With r²SCAN, we obtain for Cd5SSeTe3 (space group #160) a volume of the unit cell (hexagonal axes) of 956.0 Å³ and a number of formula units Z of 3.

With r²SCAN, we obtain for alpha-AgGaO2 (space group #166) a volume of the unit cell (hexagonal axes) of 144.4 Å³, a number of formula units Z of 3 and a volume per atom of 12.03 Å³.

With GGA-PBEsol, we obtain for cadmium magnesium zinc telluride (Cd2MgZnTe4) (space group #82) a volume of the unit cell of 514.0 Å³ and a number of formula units Z of 2.

Calculations on TiIrCu2 (space group P4/mmm) with r²SCAN yield a volume of the unit cell of 52.69 Å³, a number of atoms in the cell of 4 and a volume per atom of 13.17 Å³.

With r2SCAN+U, we obtain for FeScW2O8 (space group P-1) a volume of the unit cell (Z = 2) of 274.6 Å³.

Calculations on barium calcium zinc telluride (BaCaZnTe3) (space group #63) with MS-PBEl yield a volume of the unit cell of 838.3 Å³, a number of formula units Z of 4 and a volume per atom of 34.93 Å³.

Calculations on SrLuAlO4 (space group C2/m) with r²SCAN yield a volume of the unit cell of 323.7 Å³, a number of formula units Z of 4 and a volume per atom of 11.56 Å³.

With HSE06+D3, we obtain for As4Te3S3 (space group #26) a volume of the unit cell of 466.0 Å³ and a number of formula units Z of 2.